[PBEsol+DMFT] Mo7Ni3 (space group C2/m, no. 12): γ_el = 21.75 mJ/(mol K²)
[PBEsol+DMFT] AlNbTiW (space group F-43m, no. 216): γ_el = 0.724 mJ/(mol K²)
[PBEsol+DMFT] Pd8Ta (space group I4/mmm, no. 139): γ_el = 7.677 mJ/(mol K²)
[PBEsol+DMFT] WCo5 (space group P-62m), (10-10) surface, 15.1 Å film: γ_el = 60.54 mJ/(mol K²)